First-principles data

Q: What does r2SCAN meta-GGA give for the Ge 3d core level of Bi2GeS4 (R-3m) (reference: germanium, in space group 227)?
A: The binding energy relative to the valence band maximum is 29.81 eV, the XPS chemical shift is 0.45 eV, the initial-state BE shift is 0.09 eV and the core-level shift due to final-state effects is 0.36 eV.

Q: What does r2SCAN meta-GGA give for L12 Ti3Al (Pm-3m)?
A: The magnetic moment per atom is 0.00 μB/atom.

Task: estimate the r2SCAN with HSE06 band edges result for a N_{i} center in hexagonal Hf2N2Se (P6_3/mmc, #194) (in the growth that favours it most).
Answer: defect formation energy at mid-gap 4.27 eV

Q: What does r2SCAN meta-GGA give for monoclinic Y6Ga2S3 (C2/m, #12)?
A: The optical absorption per unit volume of a small spherical particle in water between 400 and 700 nm is 24 μm²/μm³ and the optical absorption per unit volume of a small spherical particle in water between 700 and 1350 nm is 8.4 μm²/μm³.

Q: What does r2SCAN meta-GGA give for a hexagonal NdZnSn(10-14) slab (P6_3/mmc, #194) (terminated by Zn over Sn, Sn, Zn and 4 Nd)?
A: The work function is 3.93 eV.

Task: estimate the r2SCAN meta-GGA result for a monoclinic Mn2Pt2AlSi(1 0 1) slab (P2_1/m, #11).
Answer: specific surface energy 1.37 J m-2

Task: estimate the r2SCAN meta-GGA result for Cu3Al (Pmmn).
Answer: Cu a-axis RMS displacement at 298 K 0.078 angstrom, root-mean-square displacement of copper atoms along b at 298 K 0.080 angstrom, root mean square atomic displacement (Cu, ∥ c, 298 K) 0.080 angstrom, Al a-axis RMS displacement at 298 K 0.077 angstrom, root-mean-square displacement of aluminum atoms along b at 298 K 0.079 angstrom and root mean square atomic displacement (Al, ∥ c, 298 K) 0.080 angstrom

Task: estimate the r2SCAN meta-GGA result for monoclinic K2SrVB5O12 (P2_1, #4).
Answer: Vzz(Sr) -5.42 ×10²¹ V/m², asymmetry parameter η of the Sr EFG tensor 0.54, magnitude of e²qQ/h at the Sr site 40.0 MHz, highest zero-field quadrupole resonance frequency of the Sr nuclei 6.50 MHz, Vzz(V) -2.77 ×10²¹ V/m² and asymmetry parameter η of the V EFG tensor 0.88

Task: estimate the r2SCAN+rVV10 result for tetragonal BaPt2Se3 (P4_12_12, #92).
Answer: Vzz(Ba) 4.23 ×10²¹ V/m², asymmetry parameter η of the Ba EFG tensor 0.79, magnitude of e²qQ/h at the Ba site 24.1 MHz and highest zero-field quadrupole resonance frequency of the Ba nuclei 13.3 MHz

Task: estimate the r2SCAN meta-GGA result for the (Sn_{Ga} + Al_{Ga}) complex in wurtzite GaN (P6_3mc, #186).
Answer: binding energy of the complex ((Al_{Ga}–Sn_{Ga})[+] from Al_{Ga}[0] + Sn_{Ga}[+], positive if bound) 0.02 eV

Q: What does r2SCAN meta-GGA give for hexagonal PtInGa (P-62m, #189)?
A: The formation energy is -0.50 eV atom⁻¹.

Task: estimate the r2SCAN+rVV10 result for monoclinic Ag2HgGeTe3S (Cm, #8).
Answer: Vzz(S) 12.8 ×10²¹ V/m², asymmetry parameter η of the S EFG tensor 0.01, magnitude of e²qQ/h at the S site 21.5 MHz and highest zero-field quadrupole resonance frequency of the S nuclei 10.7 MHz

Task: estimate the GGA-PBEsol result for tetragonal Zr8Fe3Ge (P422, #89).
Answer: lowest zone-center optical phonon frequency (negative if imaginary) 62.18 1/cm

Q: What does BEEF-vdW give for fcc Cu?
A: The bulk modulus is 122 GPa.
As measured, it has a bulk modulus of 140 GPa (cold-drawn).

Q: What does r2SCAN+U give for orthorhombic CuMg14FeO16 (Pmmm, #47) (remark: has imaginary modes)?
A: The softest phonon mode frequency (negative if unstable) is -462 1/cm.

Task: estimate the r2SCAN0 result for orthorhombic CsPO3 (P2_12_12_1, #19).
Answer: volume per atom 18.4 Å³ per atom

Task: estimate the r2SCAN meta-GGA result for hexagonal Ti3Ir3Ge2Si (P-62m, #189).
Answer: bulk modulus 220 GPa

Q: What does r2SCAN shifted to the HSE06 gap give for LiCe3SiS7 (P63)?
A: The long-wavelength index of refraction is 2.31, the high-frequency dielectric constant is 5.34, the refractive index at a wavelength of 589 nm is 2.39, the zero-frequency electronic birefringence Δn(0) is 0.001, the double refraction for 589 nm light is 0.005 and the Vd is 20.

Q: What does r2SCAN+U give for LaEuCuO4 (I4mm)?
A: The theoretical density is 7.27 g/cc.

Task: estimate the r2SCAN with HSE06 band edges result for a Nd_{Mg} center in chalcopyrite MgSiAs2 (in the growth that favours it most).
Answer: ΔEf(q = +1) with the Fermi energy at the VBM 1.10 eV, ΔEf(q = 0) with the Fermi energy at the VBM 2.79 eV, ΔEf(q = -1) with the Fermi energy at the VBM 4.69 eV and ΔEf(q = -2) with the Fermi energy at the VBM 7.21 eV

Task: estimate the r2SCAN meta-GGA result for Fe3NiRh6 (P21/m).
Answer: g(EF) 0.80 per eV per atom

Task: estimate the r2SCAN meta-GGA result for 2H-LiTaS2 (P63/mmc).
Answer: lowest zone-center optical phonon frequency (negative if imaginary) 47.23 1/cm

Task: estimate the r2SCAN shifted to the HSE06 gap + spin-orbit coupling result for trigonal WMo2Te6 (P3m1, #156).
Answer: long-wavelength index of refraction 3.77, high-frequency dielectric constant 14.2, refractive index at a wavelength of 589 nm 4.50, zero-frequency electronic birefringence Δn(0) 0.851, double refraction for 589 nm light 1.105 and direct absorption onset at α = 1 μm⁻¹ 1.22 eV

Task: estimate the r2SCAN meta-GGA result for rhombohedral CrMnNi4Sn2 (R-3m, #166).
Answer: volume per atom 13.7 Å³ per atom

Task: estimate the r2SCAN meta-GGA result for TaNb6Mo5 (Cmmm).
Answer: elastic stiffness constant C44 51.4 GPa, elastic stiffness constant C55 45.3 GPa and elastic stiffness constant C66 110 GPa

Task: estimate the BEEF-vdW result for VTe2 (P-3m1) (on the lattice of SnTe2).
Answer: lowest zone-center optical phonon frequency (negative if imaginary) 61.89 1/cm

Q: What does WC give for LaSH (P-6m2) (at 6 GPa)?
A: The hole effective mass mh* harmonically averaged over directions is 0.407 m0.

Q: What does N12 give for trigonal MoZnInF6 (P312, #149)?
A: The magnetic moment per atom is 0.33 μB/atom.

Task: estimate the r2SCAN+rVV10 result for orthorhombic BaIBr (Pnma, #62) (at 300 K).
Answer: κ_lat (a axis) 1.1 W/m·K, lattice thermal conductivity along the b axis 1.1 W/m·K and lattice part of the thermal conductivity along c 1.2 W/m·K

Task: estimate the r2SCAN+rVV10 result for tetragonal FeRhSe2 (P-4m2, #115).
Answer: g(EF) 0.36 per eV per atom

Task: estimate the GGA-PBEsol result for L12 TiCo3 (Pm-3m, #221) (remark: doubtful: the run may have ended in a false, metastable or unconverged electronic or spin state).
Answer: maximum local spin moment 0.948 μ_B

Q: What does r2SCAN meta-GGA give for tetragonal SrRh4Ge6 (I-42m, #121) (remark: metallic, and in good metals electrons carry most of the heat)?
A: The bulk modulus divided by modulus of rigidity is 2.24, the speed of sound (longitudinal) is 5.19 km s⁻¹, the transverse speed of sound is 2.75 km s⁻¹, the mean sound velocity vm is 3.07 km s⁻¹, the characteristic Debye temperature Θ is 350 K and the lower limit of lattice thermal conductivity is 0.87 W/m·K.